DFT (r2SCAN) gives Ti₂CuGa (P4/mmm) a magnetic moment of 0.00 μB per atom.